{"formula": "BaBr2·H2O", "sg": "Pnma", "xc": "r2SCAN", "hole mass along the a-axis [mₑ]": 1.1, "effective hole mass parallel to b [mₑ]": 2.4, "hole effective mass along c [mₑ]": 3.8}
{"formula": "YInS3", "sg": "Ama2", "xc": "r²SCAN+rVV10", "remark": "elastically unstable", "C44 [GPa]": -8.1, "C55 [GPa]": 23.1, "C66 [GPa]": 15.6}
{"formula": "tetragonal KN3", "sg": "I4/mcm", "xc": "r2SCAN", "electron Fröhlich coupling constant": 5.26, "electron polaron stabilization energy [meV]": 177, "electron polaron mass [mₑ]": 5.7, "hole polaron coupling constant (Froehlich alpha)": 6.83, "averaged LO-phonon energy E_LO [meV]": 31}
{"formula": "TiMn4Co10Ga5", "sg": "R-3m", "xc": "r2SCAN", "number of electrons in occupied 4s states per Ga atom": 1.2, "E_F-referenced center of mass of the occupied Ga 4s partial DOS [eV]": -7.57, "number of electrons in occupied 4p states per Ga atom": 2.7, "E_F-referenced center of mass of the occupied Ga 4p partial DOS [eV]": -3.72}
{"formula": "K3Ce2PaSe6", "sg": "C2/m", "xc": "r²SCAN+rVV10", "μ_0M [T]": 0.13, "spin polarization at E_F [%]": 98}
{"formula": "Ag2HgSiSeS3", "sg": "Cm", "case": "electrons in the conduction band", "xc": "HSE06 with spin–orbit coupling", "maximum power factor per unit relaxation time (PF/τ) for Seebeck magnitudes ≥ 100 μV/K at 600 K [×10¹⁰ W/(m K² s)]": 5.0, "maximum power factor per unit relaxation time (PF/τ) for Seebeck magnitudes ≥ 100 μV/K at 900 K [×10¹⁰ W/(m K² s)]": 11}
{"formula": "BaMgAuZn2", "sg": "Imm2", "xc": "r2SCAN", "magnitude of the Mg quadrupole coupling constant [MHz]": 0.887, "frequency of the uppermost Mg NQR line [MHz]": 0.241}
{"formula": "2H delafossite AgCoO2", "xc": "HSE06", "calculated band gap E_g [eV]": 2.76}
{"formula": "Cm2(CN2)3", "sg": "C2/m", "xc": "r2SCAN", "cell volume per atom [Å³ per atom]": 13.8}
{"formula": "MnFe3Co8Ga4", "sg": "R-3m", "xc": "r2SCAN", "cell volume per atom [Å³ per atom]": 11.4}
{"formula": "SrAg3Ge", "sg": "I4mm", "xc": "r2SCAN", "EFG V_zz (Sr) [×10²¹ V/m²]": -2.17, "Sr quadrupolar asymmetry parameter η_Q": 0.00, "magnitude of the Sr quadrupole coupling constant [MHz]": 16.0, "frequency of the uppermost Sr NQR line [MHz]": 2.67, "EFG V_zz (Ge) [×10²¹ V/m²]": 4.51, "Ge quadrupolar asymmetry parameter η_Q": 0.00}
{"formula": "Mn2(CO3)3", "sg": "P1", "xc": "r²SCAN+U", "electron effective mass at 6° from [1−11] [mₑ]": 1.3, "electron effective mass at 20° from [110] [mₑ]": 4.0, "electron effective mass at 23° from [011] [mₑ]": 10}